Cu-Fe compound Cu₅Fe (#65) by PBEsol+SOC (remark: another spin order may be lower) -> total magnetic moment per formula unit 2.74 μB
EuSO4 (R3m) by r2SCAN+rVV10 (remark: the magnetic order is undecided) -> total magnetic moment per formula unit 7.00 μB
CrSiO₃ (#51) by SOGGA (remark: not the ground state) -> total magnetic moment per formula unit 4.0 μB
Mn-Co compound MnCo₃ (#123) by DFT-PBEsol -> total magnetic moment per formula unit 8.29 μB
HfRuIn (I4mm) by DFT-r2SCAN -> total magnetic moment per formula unit 0.00 μB
WReSe3Te (P3m1) by vdW-DF -> total magnetic moment per formula unit 0.16 μB
titanium manganese gold phosphide (TiMnAuP) (#129) by r2SCAN+rVV10 (remark: the magnetic order is undecided) -> total magnetic moment per formula unit 0.75 μB
rock-salt europium monosulfide (#225) by B3LYP -> total magnetic moment per formula unit 7.0 μB
yttrium manganese oxide (Y₂Mn₂O₅) (#55) by r2SCAN+U -> total magnetic moment per formula unit 0.00 μB
Rh-Ga-Al compound RhGa₂Al (#136) by DFT-r2SCAN -> total magnetic moment per formula unit 0.00 μB
YGa3 (Pm-3m) by r2SCAN+rVV10 -> total magnetic moment per formula unit 0.00 μB
lead hafnium vanadium oxide (Pb₅HfV₄O₁₅) (#25) by PBE+U -> total magnetic moment per formula unit 0.00 μB